- tetragonal SrFeIrP₂ in #119: r2SCAN nearest-neighbour bond length d(Fe–P) 2.31 Å, nearest-neighbour bond length d(Ir–P) 2.31 Å, nearest-neighbour bond length d(Sr–P) 3.28 Å